Simulation summary

When Ce2Y3PuS6 in C2/m is calculated with r2SCAN, the average volume per atom is 22.4 Å3/atom.